With r2SCAN meta-GGA, we obtain for the Sc-Fe-Co compound Sc2Fe3Co (Cmcm, No. 63) a unit cell volume of 348.5 Å³ and a number of formula units Z of 4. Calculations on As1 La1 N4 Th1 (P21, No. 4) with r2SCAN+rVV10 yield a unit cell volume (Z = 2) of 217.6 Å³. Calculations on As4 Be1 Mg1 Pb1 Si1 (C2, No. 5) with DFT (PBEsol) yield a unit cell volume (Z = 6) of 1118 Å³. Calculations on lanthanum palladium platinum germanide (LaPdPtGe2) (C2, No. 5) with r2SCAN meta-GGA yield a unit cell volume (30 atoms) of 590.9 Å³. With PET-OMAD-S (machine-learned potential), we obtain for titanium zinc telluride (Ti6ZnTe2) (P-62m, No. 189) a unit cell volume of 156.6 Å³ and a number of atoms in the cell of 9. With MACE-MPA-0+D3(BJ) (machine-learned potential), we obtain for barium lanthanum ruthenium oxide (Ba2LaRuO6) (R-3, No. 148) a unit cell volume (hexagonal axes) of 474.9 Å³ and a number of atoms in the cell of 30. With PET-MAD-S 1.6 (machine-learned potential), we obtain for ScIrAg6 (Fm-3m) a unit cell volume (Z = 4) of 544.6 Å³. Calculations on V2In (I4/mmm) with HISS yield a unit cell volume of 93.19 Å³ and a number of atoms in the cell of 6. Calculations on Cs3RbAs4O8 (Pm) with DFT (PBEsol) yield a unit cell volume of 345.3 Å³ and a number of atoms in the cell of 16. Calculations on PbSiO3 (lead(II) metasilicate) (Cmcm, No. 63) with MACE-MPA-0+D3(BJ) (machine-learned potential) yield a unit cell volume (Z = 4) of 227.7 Å³. Calculations on lead bismuth vanadium oxide (Pb3BiV3O12) (Cc, No. 9) with r2SCAN meta-GGA yield a unit cell volume (Z = 4) of 1256 Å³. Calculations on the Ni-Hg-Al compound NiHgAl4 (R-3m, No. 166) with MACE-MPA-0 (machine-learned potential) yield a unit cell volume (hexagonal axes, 18 atoms) of 318.6 Å³. Calculations on NaCl-type tin monoarsenide with PBE+D3(BJ) yield a unit cell volume (8 atoms) of 188.1 Å³. With PET-OMat-S (machine-learned potential), we obtain for Al1 As1 Ga1 N1 (P3m1, No. 156) a unit cell volume (Z = 1) of 68.23 Å³ and a volume per atom of 17.06 Å³. With r2SCAN meta-GGA, we obtain for the V-Ag compound VAg (Pmma, No. 51) a unit cell volume of 60.67 Å³, a number of atoms in the cell of 4 and a volume per atom of 15.17 Å³. Calculations on SiSn (Fm-3m) with DFT (PBEsol) yield a unit cell volume of 174.7 Å³ and a number of formula units Z of 4. Calculations on Ga2YB2N5 (R3m) with r2SCAN meta-GGA yield a unit cell volume (hexagonal axes, Z = 3) of 309.6 Å³ and a volume per atom of 10.32 Å³. Calculations on rock salt rubidium bromide with DFT (PBE) yield a unit cell volume (Z = 4) of 345.7 Å³. With DFT (PBEsol), we obtain for L12 AuAg3 a unit cell volume of 66.76 Å³ and a number of formula units Z of 1. With SCAN, we obtain for lead mercury sulfide (Pb3HgS4) (P-43m, No. 215) a unit cell volume (8 atoms) of 262.9 Å³ and a volume per atom of 32.86 Å³. Calculations on BaGa6 (Cmcm) with r2SCAN meta-GGA yield a unit cell volume of 615.1 Å³, a number of atoms in the cell of 28 and a volume per atom of 21.97 Å³. Calculations on rock salt germanium(II) selenide (Fm-3m, No. 225) with PET-MAD-S 1.6 (machine-learned potential) yield a unit cell volume of 179.2 Å³, a number of formula units Z of 4 and a volume per atom of 22.41 Å³. Calculations on Al2 Hf2 Ir2 Mn1 Ni1 (P-4m2, No. 115) with DFT (PBEsol) yield a unit cell volume of 116.3 Å³ and a number of formula units Z of 1. With HSE06 hybrid DFT, we obtain for strontium calcium sulfide (SrCa4S5) (C2/m, No. 12) a unit cell volume of 479.9 Å³, a number of formula units Z of 2 and a volume per atom of 24.00 Å³.